With r²SCAN+rVV10, we obtain for Ba2GaSbS5 (space group Pnma) a mean on site force constant (Ba) of 62 N/m, a mean on site force constant (Ga) of 203 N/m, a mean on site force constant (Sb) of 148 N/m and a mean on site force constant (S) of 105 N/m.

With r2SCAN, we obtain for GeSi₇O₁₆ (space group P3₁21, trigonal) a mean on site force constant (Ge) of 662 N/m, a mean on site force constant (Si) of 777 N/m and a mean on site force constant (O) of 404 N/m.

Calculations on eta-carbide W₃Ni₃C with r2SCAN yield a mean on site force constant (W) of 220 N/m, a mean on site force constant (Ni) of 208 N/m and a mean on site force constant (C) of 241 N/m.

With r2SCAN, we obtain for BaRhF5 (space group P212121) a mean on site force constant (Ba) of 81 N/m, a mean on site force constant (Rh) of 613 N/m and a mean on site force constant (F) of 134 N/m.

Calculations on Y3Ni4B4C3 (space group I4/mmm) with r2SCAN yield a mean on site force constant (Y) of 172 N/m, a mean on site force constant (Ni) of 184 N/m, a mean on site force constant (B) of 224 N/m and a mean on site force constant (C) of 282 N/m.

Calculations on SrSnS₃ (space group Pnma, orthorhombic) with r2SCAN yield a mean on site force constant (Sr) of 63 N/m, a mean on site force constant (Sn) of 166 N/m and a mean on site force constant (S) of 106 N/m.

Calculations on K₂LiTiAs₂ (space group Ibam, orthorhombic) with r²SCAN+rVV10 yield a mean on site force constant (K) of 33 N/m, a mean on site force constant (Li) of 37 N/m, a mean on site force constant (Ti) of 170 N/m and a mean on site force constant (As) of 99 N/m.

Calculations on Ca₁₀(PO₄)₆Se (space group P-3, trigonal) with r2SCAN yield a mean on site force constant (Ca) of 119 N/m, a mean on site force constant (P) of 1021 N/m, a mean on site force constant (O) of 327 N/m and a mean on site force constant (Se) of 96 N/m.

With r2SCAN, we obtain for CuPtRhS₄ (space group Imma, orthorhombic) a mean on site force constant (Cu) of 66 N/m, a mean on site force constant (Pt) of 338 N/m, a mean on site force constant (Rh) of 292 N/m and a mean on site force constant (S) of 191 N/m.

With r2SCAN, we obtain for CuTa₂O₆ (space group P-1, triclinic) a mean on site force constant (Cu) of 187 N/m, a mean on site force constant (Ta) of 607 N/m and a mean on site force constant (O) of 257 N/m.

Calculations on Sr₂Zn₂Sb₂O (space group P6₃/mmc, hexagonal) with r2SCAN yield a mean on site force constant (Sr) of 67 N/m, a mean on site force constant (Zn) of 100 N/m, a mean on site force constant (Sb) of 109 N/m and a mean on site force constant (O) of 107 N/m.

With r²SCAN+U, we obtain for SrNi₄O₈ (space group R-3m, rhombohedral) a mean on site force constant (Sr) of 100 N/m, a mean on site force constant (Ni) of 493 N/m and a mean on site force constant (O) of 244 N/m.

With r²SCAN+U, we obtain for SrGeMoO5 (space group C2/c) a mean on site force constant (Sr) of 114 N/m, a mean on site force constant (Ge) of 559 N/m, a mean on site force constant (Mo) of 437 N/m and a mean on site force constant (O) of 221 N/m.

Calculations on Ca₃Y₃AgS₈ (space group R-3m, rhombohedral) with r2SCAN yield a mean on site force constant (Ag) of 9 N/m, a mean on site force constant (Ca) of 82 N/m, a mean on site force constant (Y) of 130 N/m and a mean on site force constant (S) of 94 N/m.

With r2SCAN, we obtain for monoclinic Cu₆Sn₅ a mean on site force constant (Cu) of 80 N/m and a mean on site force constant (Sn) of 95 N/m.

Calculations on Cu₂CoSnSe₄ (space group I-42m, tetragonal) with r2SCAN yield a mean on site force constant (Cu) of 67 N/m, a mean on site force constant (Co) of 119 N/m, a mean on site force constant (Sn) of 162 N/m and a mean on site force constant (Se) of 132 N/m.